| compound | space group | functional | result |
|---|---|---|---|
| orthorhombic Y$_{3}$Sb$_{2}$Te | #71 | r²SCAN+rVV10 | unit cell volume 352.2 Å³; number of atoms in the cell 12; volume per atom 29.35 Å³ |
| orthorhombic HgNiTb | #63 | DFT (PBEsol) | unit cell volume (12 atoms) 234.2 Å³ |
| LiPt2Al | I4/mmm | r2SCAN meta-GGA | unit cell volume (8 atoms) 106.6 Å³ |
| trigonal CrMo$_{2}$WN$_{4}$ | #164 | PET-OMat-S (machine-learned potential) | unit cell volume 77.97 Å³; number of atoms in the cell 8 |
| monoclinic Ti$_{2}$Fe$_{4}$BaO$_{11}$ | #15 | r²SCAN+U | unit cell volume 800.6 Å³; number of formula units Z 4 |
| orthorhombic K$_{2}$CsI$_{2}$Br | #65 | HSEsol | unit cell volume 1107 Å³; number of formula units Z 4 |
| trigonal CuSbPCl | #156 | PBE+D3(BJ) | unit cell volume (4 atoms) 81.63 Å³ |
| monoclinic Au$_{2}$Pd | #12 | EAM (force field) | unit cell volume (12 atoms) 194.5 Å³ |
| hexagonal GaTi$_{4}$SiC$_{2}$ | #187 | r²SCAN+SOC | unit cell volume (8 atoms) 105.8 Å³ |
| rhombohedral Cd$_{5}$Mg$_{2}$Se$_{2}$Te$_{5}$ | #160 | DFT (PBEsol) | unit cell volume (hexagonal axes, 42 atoms) 1345 Å³ |
| triclinic AlCsAs$_{2}$SeS$_{4}$ | #1 | r2SCAN meta-GGA | unit cell volume (Z = 1) 261.1 Å³ |
| rock-salt yttrium monoselenide | #225 | DFT (PBEsol) | unit cell volume 184.4 Å³; number of atoms in the cell 8 |
| tetragonal Fe$_{2}$Mo$_{2}$N | #123 | MACE-MPA-0 (machine-learned potential) | unit cell volume 59.98 Å³; number of formula units Z 1; volume per atom 12.00 Å³ |
| CoFe | P-1 | DFT (PBE) | unit cell volume (2 atoms) 22.78 Å³ |
| L12 Cu$_{3}$Au | - | DFT (PBEsol) | unit cell volume 51.89 Å³; number of formula units Z 1 |
| SrCaTa2O6 | Amm2 | SevenNet-0 (machine-learned potential) | unit cell volume (20 atoms) 252.6 Å³ |
| trigonal Al$_{2}$BiRbO$_{6}$ | #149 | r²SCAN+rVV10 | unit cell volume (10 atoms) 156.7 Å³; volume per atom 15.67 Å³ |
| tetragonal CdZnO$_{2}$ | #123 | DFT (PBE) | unit cell volume 48.60 Å³; number of formula units Z 1 |
| rhombohedral Ga$_{4}$CdSb$_{4}$S | #160 | r2SCAN meta-GGA | unit cell volume (hexagonal axes) 846.0 Å³; number of formula units Z 3 |
| Li3Cu | Pmm2 | DFT-LDA | unit cell volume (Z = 1) 54.80 Å³ |
| 2H-tantalum diselenide | - | rev-vdW-DF2 | unit cell volume (Z = 2) 133.6 Å³; volume per atom 22.26 Å³ |
| CdN6 | C2 | r2SCAN meta-GGA | unit cell volume 395.2 Å³; number of formula units Z 4 |
| tetragonal Ca$_{3}$O$_{2}$ | #129 | r2SCAN meta-GGA | unit cell volume (Z = 8) 740.0 Å³ |
| tetragonal GaSrN | #129 | r2SCAN meta-GGA | unit cell volume (Z = 2) 112.5 Å³ |